Ag4AuPd3 in Immm | r2SCAN | density 12 g/cc
Cd2S3Zn in Cmc21 | r2SCAN+rVV10 | density 4.66 g/cc | energy above the convex hull of competing phases 3 meV/atom | cohesive energy 3.09 eV/atom
Co5Ga in C2/m | r2SCAN | density 8.93 g/cc | cohesive energy 4.43 eV/atom | density of states at the Fermi level 0.71 per eV per atom
GaKSSe in C2/m | r2SCAN+rVV10 | density 3.567 g/cc | average nearest-neighbor distance ⟨dNN⟩ 2.566 Å | lattice parameter a 12.54 Å | lattice constant b 3.607 Å | lattice parameter c 10.37 Å | cell angle beta (conventional cell) 119.2 degrees